## Li4Mn3VS8 (lithium manganese vanadium sulfide) (R-3m)
HSE06 results
calculated band gap in one spin channel: 2.61 eV

## Mn2UPuO8 (Cmmm)
HSE06 results
calculated band gap in one spin channel: 3.99 eV

## LaAg2F6 (lanthanum silver fluoride) (C2/m)
HSE06 results
calculated band gap in one spin channel: 4.77 eV

## LiMgPdSn-type MnFeCoGe
HSE06 results
calculated band gap in one spin channel: 0.43 eV

## CeAg3Br8 (cerium silver bromide) (R-3m)
HSE06 results
calculated band gap in one spin channel: 1.60 eV

## Sr7YbIr2O12 (strontium ytterbium iridium oxide) (R32)
HSE06 results
calculated band gap in one spin channel: 3.87 eV

## Na8VP4 (sodium vanadium phosphide) (Fd-3m)
HSE06 results
calculated band gap in one spin channel: 2.25 eV

## CaTa2F11 (calcium tantalum fluoride) (Ibam)
HSE06 results
calculated band gap in one spin channel: 8.03 eV

## Ba2BiNiO6 (barium bismuth nickel oxide) (Fm-3m)
HSE06 results
calculated band gap in one spin channel: 2.04 eV